Computed values

| Compound | Symmetry | Theory | Result |
|---|---|---|---|
| TaC on Cd2SeTe(110) | - | r²SCAN | interface energy E_int 1.31 J m-2 |
| La₄FeSb₂S₁₀ | Pbcm | r²SCAN | average net Bader charge per La atom 1.94 e; average net Bader charge per Fe atom 1.03 e; average net Bader charge per Sb atom 1.21 e; average net Bader charge per S atom -1.12 e |